1. Ti₂Ag [No. 139], iridium atom occupying a titanium lattice site (IrTi), substituted fraction x = 1/18: LDA DOS near EF (about ±0.4 eV) 0.882 states/eV per atom
2. BaPbF4 [P4/mmm]: SG4 mh* (harmonic average over directions) 2.849 m_e
3. BaZnPb [No. 194], electron carriers: r2SCAN + SOC (remark: The undoped crystal's own electrons and holes change the coefficient by 10 μV/K or more up to 10²¹ per cm³ at 300 K, up to 10²¹ at 600 K and up to 10²¹ at 900 K, and the second set's often at heavier doping and lower temperature too. Those values hang on the overlap, and on giving electrons and holes the same relaxation time. r2SCAN can close a real gap) thermoelectric power (TEP) at 600 K with doping of 1e+18 per cubic centimetre -47 uV/K, thermoelectric power (TEP) at 600 K with doping of 1e+19 per cubic centimetre -47 uV/K, thermoelectric power (TEP) at 600 K with doping of 1e+20 per cubic centimetre -53 uV/K, thermoelectric power (TEP) at 600 K with doping of 1e+21 per cubic centimetre -67 uV/K
4. MnPt–a-HfO₂ interface: r2SCAN (remark: a learned potential made the glass; this method failed a lab check: effective work function on HfO₂) eWF 4.58 eV
5. Ba4CrTa3O12 [Im-3m]: r2SCAN+U calculated E_gap 0.00 eV
6. BaGeTeO₆ [No. 149], tellurium-site vacancy (VTe): HSE06 (0/-1) charge transition level above the VBM 2.76 eV, (0/-1) charge transition level below the CBM 2.27 eV, (-1/-2) charge transition level above the VBM 3.35 eV, (-1/-2) charge transition level below the CBM 1.68 eV, (-2/-4) charge transition level above the VBM 4.58 eV, (-2/-4) charge transition level below the CBM 0.44 eV
7. Rb₂K₄Co₂O₅ [No. 136]: r2SCAN+U maximum spin moment within an atomic sphere 2.34 μ_B, energy difference E_non-AM − EAM between the most stable non-altermagnetic and altermagnetic orders -52 meV per magnetic atom
8. ordered Ge₀.₇₅Si₀.₂₅O₂ [No. 154], phosphorus atom occupying a silicon lattice site (PSi): r2SCAN with HSE06 band edges (remark: further charges may be stable) (+1/0) charge transition level above the VBM 4.92 eV, (+1/0) charge transition level below the CBM 0.93 eV
9. Sr₂ScO₃I [No. 129]: r2SCAN+rVV10 shifted to the HSE06 gap refractive index perpendicular to the c axis at 589 nm 2.00, refractive index along the c axis at 589 nm 2.03
10. ScPd₅Al₂ [No. 139]: r2SCAN Re(ε) at 633 nm 7.7, ε″(633 nm) 21
11. Hg₄BeSe₅ [No. 82], self-localized hole: r2SCAN+rVV10 (remark: no self-trapped carrier was found) self-trapping energy 0.00 eV
12. SrZnIn [C2/m]: r2SCAN second-order elastic constant C44 31.8 GPa, second-order elastic constant C55 21.9 GPa, second-order elastic constant C66 30.4 GPa, second-order elastic constant C15 0.7 GPa, second-order elastic constant C25 8.6 GPa, second-order elastic constant C35 -5.0 GPa